DFT results

monoclinic AlInSe8W2 (space group Cm, no. 8)
functional: DFT (r2SCAN)
unit-cell volume: 550.2 Å³
number of formula units Z: 2